Simulation summary

Calculations on 2H-tungsten ditelluride with HSE06, with r²SCAN's spin-orbit correction yield a calculated bandgap of the PV cell absorber of 1.05 eV. As measured, WTe2 (1T') has a band gap of 0.06 eV (monolayer, film, epitaxial, approximate, spin-orbit gap, STS and ARPES). With HSE06, with r²SCAN's spin-orbit correction, we obtain for SrCu₂S₂ (I4₁/amd) a calculated bandgap of the PV cell absorber of 3.06 eV. With HSE06, with r²SCAN's spin-orbit correction, we obtain for Ca₂PI (R-3m) a calculated bandgap of the PV cell absorber of 2.41 eV.